First-principles data

Within r2SCAN, Hf3In3Al2 (P-62m) is found to have an orbital-resolved DOS at E_F for Hf 5d (eV⁻¹ per Hf atom) of 0.87, an orbital-resolved DOS at E_F for In 5s (eV⁻¹ per In atom) of 0.019, an orbital-resolved DOS at E_F for In 5p (eV⁻¹ per In atom) of 0.13 and an orbital-resolved DOS at E_F for Al 3p (eV⁻¹ per Al atom) of 0.14.
SrAgAl3 (Cmcm) was studied in r2SCAN, where its electric field gradient V_zz at Sr equals 2.58 ×10²¹ V/m², its electric field gradient asymmetry η at the strontium nucleus equals 0.06, its magnitude of e²qQ/h at the Sr site equals 19.0 MHz, its highest nuclear quadrupole resonance frequency of strontium equals 3.17 MHz, its electric field gradient V_zz at Ag equals 5.12 ×10²¹ V/m² and its electric field gradient asymmetry η at the silver nucleus equals 0.09.
Within r2SCAN, ZrReFe (Amm2) is found to have a maximum atomic magnetic moment μ_max of 2.69 μ_B, a saturation magnetisation μ_0M_s of 0.00 T, a modulus of the electron spin polarization P(E_F) of 0.00 % and an energy change from FM to the most stable non-FM ordering of -37 meV per magnetic atom.
monoclinic NiPd2O2(SeO4) (C2/c, no. 15) was studied in r2SCAN+U, where its separation of the two highest valence bands in the VBM spin channel equals 0.03 eV.